DFT results

NbRu2Al6 (Fmmm, orthorhombic)
functional: PBEsol+DMFT
electronic specific heat coefficient: 27.981 mJ/(mol K²)

Sr3Al2Si4 (C2/m, monoclinic)
functional: r2SCAN meta-GGA
E_hull: 22 meV atom⁻¹
cohesive energy: 3.90 eV/atom
DOS at the Fermi level: 0.36 per eV per atom
unrenormalized Sommerfeld coefficient γ0: 7.65 mJ/(mol K²)
ρ_calc: 3.29 g cm⁻³

ZrRhPtAu (Pmmm, orthorhombic)
functional: PBEsol+DMFT
electronic specific heat coefficient: 0.872 mJ/(mol K²)

TiTaMnIr (F-43m, cubic)
functional: PBEsol+DMFT
electronic specific heat coefficient: 19.820 mJ/(mol K²)